DFT results

At the r²SCAN level, TaV3P4 (space group P-3m1) shows a shear modulus of 116 GPa and a Young's modulus of 287 GPa.
At the an independent-particle absorption spectrum (r2SCAN+rVV10, shifted to G0W0's gap) level, CsK4LiSb2 (space group P6_3/mmc) (gap: G0W0, wavelength: 589, thickness: 50) shows a theoretical absorption onset offset E_onset − Eg of 0.18 eV, a refractive index n (λ = 589 nm) of 2.83 and a 589 nm birefringence of 0.237.
According to PBE+D3(BJ), the neutral selenium vacancy (V_Se) (site 2 of 5) in In5GaSe5S (space group P3m1) (36 atoms/cell) has a mean radial displacement of the defect's first coordination shell (positive outward) of 0.125 Å and a greatest distance moved by any host atom of 0.962 Å.
At the GGA-PBEsol level, silicon dioxide (space group P6_222) (biaxially strained by -1.5% in the (0001) plane) (remark: doubtful) shows a hole eff. mass (directional harmonic avg.) of 2.234 m_e.